Simulation summary

As3Se3O [P63/m] by DFT-r2SCAN => unit cell volume 312.2 Å³, number of formula units Z 2
Sn4SeSTe2 [P4/mmm] by PET-OMat-S (machine-learned potential) => unit cell volume 238.8 Å³, number of formula units Z 1
MoWN [I41md] by MACE-MPA-0 (machine-learned potential) => unit cell volume 146.4 Å³, number of formula units Z 4
KNa2Bi3 [Pmmm] by r²SCAN+rVV10 => unit cell volume (6 atoms) 181.0 Å³